At the r2SCAN+rVV10, against HSE06's band edges level, Sb on Te's site in In2TeSe4 [I4/m] shows an energy separation between the deepest defect level and the nearest band edge of 1.00 eV, a donor level below the CBM of 1.00 eV and a dopant acceptor ionisation energy from the valence-band edge of 1.65 eV.